Computed values

Crystal & Space group & Method & Result \\
\hline
KTl2AsCl6 & R-3 & r2SCAN+rVV10 shifted to the HSE06 gap & n(0) 2.01; electronic contribution to the dielectric constant 4.02; refractive index at 589 nm 2.08; static electronic birefringence 0.004; birefringence at 589 nm 0.007; ν$_d$ 18 \\
SrPtIn$_4$ & Cmcm & DFT-r2SCAN & free-carrier plasma frequency 4.81 eV; square root of the mean-square Fermi velocity 8.03 ×10⁵ m/s; ρ·λ 18.3 ×10⁻¹⁶ Ω m²; lowest free-carrier plasma energy 3.83 eV; maximum plasma energy ħω_p 5.61 eV; product of bulk resistivity and mean free path (ρ$_{0λ}$) along the optimal axis 14.0 ×10⁻¹⁶ Ω m² \\
HgPu(SO$_4$)$_2$ & C2/m & r2SCAN+rVV10 & free-carrier plasma frequency 0.53 eV; square root of the mean-square Fermi velocity 1.24 ×10⁵ m/s; ρ·λ 237 ×10⁻¹⁶ Ω m²; lowest free-carrier plasma energy 0.19 eV; maximum plasma energy ħω_p 0.85 eV; product of bulk resistivity and mean free path (ρ$_{0λ}$) along the optimal axis 96.0 ×10⁻¹⁶ Ω m² \\
OsBr3Cl2 & P-1 & r2SCAN+rVV10 & density-of-states mass of conduction electrons 7.2 m_0; CB effective density of states at 300 K 4.8e+20 per cm³; spacing of the two lowest conduction bands in the spin channel of the CBM 0.01 eV; effective hole mass 2.1 m_0; m$_{dh}$* 5.1 m_0; N$_v$ at 300 K 2.9e+20 per cm³ \\